NaAlGe in P4/nmm, tetragonal
functional: r²SCAN+SOC
remark: The undoped crystal's own electrons and holes change the coefficient by 10 μV/K or more up to 10²⁰ per cm³ at 300 K, up to 10²¹ at 600 K and up to 10²¹ at 900 K, and the second set's often at heavier doping and lower temperature too. Those values hang on the overlap, and on giving electrons and holes the same relaxation time. r2SCAN can close a real gap. HSE06 gives these bands no gap
undoped conductivity over relaxation time (a, 300 K): 56 ×10¹⁸ per Ω m s
undoped conductivity over relaxation time (a, 600 K): 63 ×10¹⁸ per Ω m s
undoped conductivity over relaxation time (a, 900 K): 72 ×10¹⁸ per Ω m s
undoped conductivity over relaxation time (c, 300 K): 2.2 ×10¹⁸ per Ω m s
undoped conductivity over relaxation time (c, 600 K): 1.8 ×10¹⁸ per Ω m s
undoped conductivity over relaxation time (c, 900 K): 1.6 ×10¹⁸ per Ω m s

LaPt2B in P6_222, hexagonal
functional: r²SCAN+SOC
remark: The undoped crystal's own electrons and holes change the coefficient by 10 μV/K or more up to 10²¹ per cm³ at 300 K, up to 10²¹ at 600 K and up to 10²¹ at 900 K, and the second set's often at heavier doping and lower temperature too. Those values, of which some even have their sign reversed, hang on the overlap, and on giving electrons and holes the same relaxation time. r2SCAN can close a real gap. HSE06 gives these bands no gap
undoped conductivity over relaxation time (300 K): 120 ×10¹⁸ per Ω m s
undoped conductivity over relaxation time (600 K): 120 ×10¹⁸ per Ω m s
undoped conductivity over relaxation time (900 K): 120 ×10¹⁸ per Ω m s

wurtzite CdO in P63mc
functional: HSE06+SOC
undoped conductivity over relaxation time (600 K): 0.00014 ×10¹⁸ per Ω m s
undoped conductivity over relaxation time (900 K): 0.0092 ×10¹⁸ per Ω m s

SnTa3S6 in P6_3/mcm, hexagonal
functional: HSE06+SOC
undoped conductivity over relaxation time (a, 300 K): 190 ×10¹⁸ per Ω m s
undoped conductivity over relaxation time (a, 600 K): 190 ×10¹⁸ per Ω m s
undoped conductivity over relaxation time (a, 900 K): 190 ×10¹⁸ per Ω m s
undoped conductivity over relaxation time (c, 300 K): 6.3 ×10¹⁸ per Ω m s
undoped conductivity over relaxation time (c, 600 K): 6.3 ×10¹⁸ per Ω m s
undoped conductivity over relaxation time (c, 900 K): 6.1 ×10¹⁸ per Ω m s

Ba5Sn3 in I4/mcm
functional: HSE06+SOC
undoped conductivity over relaxation time (a, 300 K): 9.2 ×10¹⁸ per Ω m s
undoped conductivity over relaxation time (a, 600 K): 14 ×10¹⁸ per Ω m s
undoped conductivity over relaxation time (a, 900 K): 19 ×10¹⁸ per Ω m s
undoped conductivity over relaxation time (c, 300 K): 5.1 ×10¹⁸ per Ω m s
undoped conductivity over relaxation time (c, 600 K): 5.7 ×10¹⁸ per Ω m s
undoped conductivity over relaxation time (c, 900 K): 6.7 ×10¹⁸ per Ω m s

Cu2MgSiTe3S in Cm, monoclinic
functional: HSE06+SOC
undoped conductivity over relaxation time (best conducting, 900 K): 0.00034 ×10¹⁸ per Ω m s
undoped conductivity over relaxation time (second, 900 K): 0.00019 ×10¹⁸ per Ω m s
undoped conductivity over relaxation time (third, 900 K): 0.00017 ×10¹⁸ per Ω m s

SrCaMg2Sn2 in P3m1
functional: r²SCAN+SOC
remark: The undoped crystal's own electrons and holes change the coefficient by 10 μV/K or more up to 10²⁰ per cm³ at 300 K, up to 10²⁰ at 600 K and up to 10²⁰ at 900 K, and the second set's often at heavier doping and lower temperature too. Those values, of which some even have their sign reversed, hang on the overlap, and on giving electrons and holes the same relaxation time. r2SCAN can close a real gap. HSE06 gives these bands no gap
undoped conductivity over relaxation time (a, 300 K): 33 ×10¹⁸ per Ω m s
undoped conductivity over relaxation time (a, 600 K): 36 ×10¹⁸ per Ω m s
undoped conductivity over relaxation time (a, 900 K): 41 ×10¹⁸ per Ω m s
undoped conductivity over relaxation time (c, 300 K): 26 ×10¹⁸ per Ω m s
undoped conductivity over relaxation time (c, 600 K): 28 ×10¹⁸ per Ω m s
undoped conductivity over relaxation time (c, 900 K): 30 ×10¹⁸ per Ω m s

orthorhombic PdSe2
functional: HSE06+SOC
undoped conductivity over relaxation time (300 K): 6.2e-05 ×10¹⁸ per Ω m s
undoped conductivity over relaxation time (600 K): 0.039 ×10¹⁸ per Ω m s
undoped conductivity over relaxation time (900 K): 0.42 ×10¹⁸ per Ω m s

KTlO in C2/m, monoclinic
functional: r²SCAN+SOC
undoped conductivity over relaxation time (900 K): 0.0012 ×10¹⁸ per Ω m s

chalcopyrite ZnGeAs2 in I-42d, tetragonal
functional: HSE06+SOC
undoped conductivity over relaxation time (600 K): 0.00021 ×10¹⁸ per Ω m s
undoped conductivity over relaxation time (900 K): 0.0099 ×10¹⁸ per Ω m s

α-NbO2 in I41/a
functional: r²SCAN+SOC
remark: The undoped crystal's own electrons and holes change the coefficient by 10 μV/K or more up to 10¹⁹ per cm³ at 600 K and up to 10²⁰ at 900 K, and the second set's often at heavier doping and lower temperature too. Those values, of which some even have their sign reversed, hang on the gap, and on giving electrons and holes the same relaxation time. r2SCAN usually makes a gap too narrow. HSE06 gives these bands a gap of 1.49 eV; The holes are so heavy that they may hop rather than move in bands, which the calculation assumes
undoped conductivity over relaxation time (600 K): 0.015 ×10¹⁸ per Ω m s
undoped conductivity over relaxation time (900 K): 0.23 ×10¹⁸ per Ω m s

ReP3 in Pnma, orthorhombic
functional: r²SCAN+SOC
remark: The undoped crystal's own electrons and holes change the coefficient by 10 μV/K or more up to 10¹⁸ per cm³ at 300 K, up to 10²⁰ at 600 K and up to 10²⁰ at 900 K, and the second set's often at heavier doping and lower temperature too. Those values, of which some even have their sign reversed, hang on the gap, and on giving electrons and holes the same relaxation time. r2SCAN usually makes a gap too narrow
undoped conductivity over relaxation time (a, 300 K): 0.28 ×10¹⁸ per Ω m s
undoped conductivity over relaxation time (a, 600 K): 1.8 ×10¹⁸ per Ω m s
undoped conductivity over relaxation time (a, 900 K): 3.9 ×10¹⁸ per Ω m s
undoped conductivity over relaxation time (b, 300 K): 0.064 ×10¹⁸ per Ω m s
undoped conductivity over relaxation time (b, 600 K): 0.99 ×10¹⁸ per Ω m s
undoped conductivity over relaxation time (b, 900 K): 4.0 ×10¹⁸ per Ω m s

Ag3SiF7 in Cm
functional: r²SCAN+SOC
remark: The undoped crystal's own electrons and holes change the coefficient by 10 μV/K or more up to 10¹⁸ per cm³ at 900 K, and the second set's often at heavier doping and lower temperature too. Those values hang on the gap, and on giving electrons and holes the same relaxation time. r2SCAN usually makes a gap too narrow. HSE06 gives these bands a gap of 2.96 eV; The holes are so heavy that they may hop rather than move in bands, which the calculation assumes
undoped conductivity over relaxation time (900 K): 0.00068 ×10¹⁸ per Ω m s

Cs2S3 in Cmc2_1, orthorhombic
functional: r²SCAN+SOC
remark: The undoped crystal's own electrons and holes change the coefficient by 10 μV/K or more up to 10¹⁸ per cm³ at 900 K, and the second set's often at heavier doping and lower temperature too. Those values hang on the gap, and on giving electrons and holes the same relaxation time. r2SCAN usually makes a gap too narrow. HSE06 gives these bands a gap of 2.41 eV; The holes are so heavy that they may hop rather than move in bands, which the calculation assumes
undoped conductivity over relaxation time (900 K): 0.00053 ×10¹⁸ per Ω m s

PbTiO4 in I4_1md, tetragonal
functional: r²SCAN+SOC
undoped conductivity over relaxation time (a, 900 K): 0.00046 ×10¹⁸ per Ω m s
undoped conductivity over relaxation time (c, 900 K): 0.00084 ×10¹⁸ per Ω m s

Cd2TeSe in P3m1, trigonal
functional: HSE06+SOC
undoped conductivity over relaxation time (600 K): 0.0013 ×10¹⁸ per Ω m s
undoped conductivity over relaxation time (900 K): 0.030 ×10¹⁸ per Ω m s

AsP3 in Cm
functional: r²SCAN+SOC
remark: The undoped crystal's own electrons and holes change the coefficient by 10 μV/K or more up to 10¹⁹ per cm³ at 300 K, up to 10²⁰ at 600 K and up to 10²⁰ at 900 K, and the second set's often at heavier doping and lower temperature too. Those values, of which some even have their sign reversed, hang on the gap, and on giving electrons and holes the same relaxation time. r2SCAN usually makes a gap too narrow. HSE06 gives these bands a gap of 0.55 eV
undoped conductivity over relaxation time (third, 300 K): 0.15 ×10¹⁸ per Ω m s
undoped conductivity over relaxation time (third, 600 K): 2.1 ×10¹⁸ per Ω m s
undoped conductivity over relaxation time (third, 900 K): 6.3 ×10¹⁸ per Ω m s

MgCd3Se4 in P-43m
functional: r²SCAN+SOC
undoped conductivity over relaxation time (900 K): 0.00058 ×10¹⁸ per Ω m s

Sr5Bi3F in I4/mcm, tetragonal
functional: r²SCAN+SOC
remark: The undoped crystal's own electrons and holes change the coefficient by 10 μV/K or more up to 10¹⁸ per cm³ at 300 K, up to 10¹⁹ at 600 K and up to 10¹⁹ at 900 K, and the second set's often at heavier doping and lower temperature too. Those values hang on the gap, and on giving electrons and holes the same relaxation time. r2SCAN usually makes a gap too narrow. HSE06 gives these bands a gap of 0.01 eV
undoped conductivity over relaxation time (300 K): 0.11 ×10¹⁸ per Ω m s
undoped conductivity over relaxation time (600 K): 0.59 ×10¹⁸ per Ω m s
undoped conductivity over relaxation time (900 K): 1.5 ×10¹⁸ per Ω m s

AlSiP in R3m, rhombohedral
functional: r²SCAN+SOC
undoped conductivity over relaxation time (900 K): 0.0035 ×10¹⁸ per Ω m s

TmCuPb in P63mc
functional: HSE06
undoped conductivity over relaxation time (a, 300 K): 150 ×10¹⁸ per Ω m s
undoped conductivity over relaxation time (a, 600 K): 150 ×10¹⁸ per Ω m s
undoped conductivity over relaxation time (a, 900 K): 150 ×10¹⁸ per Ω m s
undoped conductivity over relaxation time (c, 300 K): 54 ×10¹⁸ per Ω m s
undoped conductivity over relaxation time (c, 600 K): 55 ×10¹⁸ per Ω m s
undoped conductivity over relaxation time (c, 900 K): 56 ×10¹⁸ per Ω m s

BaRh2Si9 in C2/c, monoclinic
functional: r²SCAN+SOC
remark: The undoped crystal's own electrons and holes change the coefficient by 10 μV/K or more up to 10¹⁹ per cm³ at 300 K, up to 10²⁰ at 600 K and up to 10²⁰ at 900 K, and the second set's often at heavier doping and lower temperature too. Those values hang on the gap, and on giving electrons and holes the same relaxation time. HSE06 gives these bands a gap of 0.33 eV
undoped conductivity over relaxation time (best conducting, 300 K): 0.42 ×10¹⁸ per Ω m s
undoped conductivity over relaxation time (best conducting, 600 K): 3.7 ×10¹⁸ per Ω m s
undoped conductivity over relaxation time (best conducting, 900 K): 8.3 ×10¹⁸ per Ω m s
undoped conductivity over relaxation time (second, 300 K): 0.14 ×10¹⁸ per Ω m s
undoped conductivity over relaxation time (second, 600 K): 1.8 ×10¹⁸ per Ω m s
undoped conductivity over relaxation time (second, 900 K): 5.6 ×10¹⁸ per Ω m s

Ag2Al2Te3Se in C2, monoclinic
functional: r²SCAN+SOC
undoped conductivity over relaxation time (best conducting, 900 K): 0.00030 ×10¹⁸ per Ω m s
undoped conductivity over relaxation time (second, 900 K): 0.00029 ×10¹⁸ per Ω m s
undoped conductivity over relaxation time (third, 900 K): 0.00028 ×10¹⁸ per Ω m s

Bi2OS2 in P4/nmm, tetragonal
functional: r²SCAN+SOC
remark: The undoped crystal's own electrons and holes change the coefficient by 10 μV/K or more up to 10¹⁸ per cm³ at 600 K and up to 10¹⁹ at 900 K, and the second set's often at heavier doping and lower temperature too. Those values, of which some even have their sign reversed, hang on the gap, and on giving electrons and holes the same relaxation time. r2SCAN usually makes a gap too narrow. HSE06 gives these bands a gap of 0.64 eV
undoped conductivity over relaxation time (300 K): 0.00060 ×10¹⁸ per Ω m s
undoped conductivity over relaxation time (600 K): 0.15 ×10¹⁸ per Ω m s

TlSmSe2 in R-3m, rhombohedral
functional: HSE06
undoped conductivity over relaxation time (a, 900 K): 0.00028 ×10¹⁸ per Ω m s
undoped conductivity over relaxation time (c, 900 K): 0.00034 ×10¹⁸ per Ω m s

BiOSe in I4/mmm, tetragonal
functional: r²SCAN+SOC
remark: The undoped crystal's own electrons and holes change the coefficient by 10 μV/K or more up to 10¹⁹ per cm³ at 600 K and up to 10²⁰ at 900 K, and the second set's often at heavier doping and lower temperature too. Those values, of which some even have their sign reversed, hang on the gap, and on giving electrons and holes the same relaxation time. r2SCAN usually makes a gap too narrow. HSE06 gives these bands a gap of 0.86 eV
undoped conductivity over relaxation time (300 K): 0.00042 ×10¹⁸ per Ω m s
undoped conductivity over relaxation time (600 K): 0.17 ×10¹⁸ per Ω m s
undoped conductivity over relaxation time (900 K): 1.5 ×10¹⁸ per Ω m s

alpha-HgI2 in P42/nmc
functional: HSE06+SOC
undoped conductivity over relaxation time (900 K): 8.1e-05 ×10¹⁸ per Ω m s

Cs5Nb2S4Cl9 in Immm, orthorhombic
functional: r²SCAN+SOC
undoped conductivity over relaxation time (900 K): 7.7e-05 ×10¹⁸ per Ω m s

LiYGa4 in P-6m2
functional: r²SCAN+SOC
remark: The undoped crystal's own electrons and holes change the coefficient by 10 μV/K or more up to 10²⁰ per cm³ at 300 K, up to 10²⁰ at 600 K and up to 10²⁰ at 900 K, and the second set's often at heavier doping and lower temperature too. Those values, of which some even have their sign reversed, hang on the overlap, and on giving electrons and holes the same relaxation time. r2SCAN can close a real gap. HSE06 gives these bands no gap
undoped conductivity over relaxation time (300 K): 65 ×10¹⁸ per Ω m s
undoped conductivity over relaxation time (600 K): 67 ×10¹⁸ per Ω m s
undoped conductivity over relaxation time (900 K): 72 ×10¹⁸ per Ω m s

low-temperature monoclinic BaBiO3 in P21/c
functional: r²SCAN+SOC
remark: The undoped crystal's own electrons and holes change the coefficient by 10 μV/K or more up to 10¹⁸ per cm³ at 300 K, up to 10²⁰ at 600 K and up to 10²⁰ at 900 K, and the second set's often at heavier doping and lower temperature too. Those values, of which some even have their sign reversed, hang on the gap, and on giving electrons and holes the same relaxation time. r2SCAN usually makes a gap too narrow. HSE06 gives these bands a gap of 0.60 eV
undoped conductivity over relaxation time (best conducting, 300 K): 0.060 ×10¹⁸ per Ω m s
undoped conductivity over relaxation time (best conducting, 600 K): 1.4 ×10¹⁸ per Ω m s
undoped conductivity over relaxation time (best conducting, 900 K): 4.9 ×10¹⁸ per Ω m s
undoped conductivity over relaxation time (second, 300 K): 0.042 ×10¹⁸ per Ω m s
undoped conductivity over relaxation time (second, 600 K): 1.0 ×10¹⁸ per Ω m s
undoped conductivity over relaxation time (second, 900 K): 3.8 ×10¹⁸ per Ω m s

BaPd2Se4 in P21/m
functional: r²SCAN+SOC
remark: The undoped crystal's own electrons and holes change the coefficient by 10 μV/K or more up to 10¹⁸ per cm³ at 600 K and up to 10¹⁹ at 900 K, and the second set's often at heavier doping and lower temperature too. Those values, of which some even have their sign reversed, hang on the gap, and on giving electrons and holes the same relaxation time. r2SCAN usually makes a gap too narrow. HSE06 gives these bands a gap of 1.09 eV
undoped conductivity over relaxation time (best conducting, 600 K): 0.017 ×10¹⁸ per Ω m s
undoped conductivity over relaxation time (best conducting, 900 K): 0.26 ×10¹⁸ per Ω m s
undoped conductivity over relaxation time (second, 600 K): 0.0081 ×10¹⁸ per Ω m s
undoped conductivity over relaxation time (second, 900 K): 0.13 ×10¹⁸ per Ω m s
undoped conductivity over relaxation time (third, 600 K): 0.0077 ×10¹⁸ per Ω m s
undoped conductivity over relaxation time (third, 900 K): 0.12 ×10¹⁸ per Ω m s

BaCuTeF in P4/nmm
functional: HSE06+SOC
undoped conductivity over relaxation time (900 K): 0.00012 ×10¹⁸ per Ω m s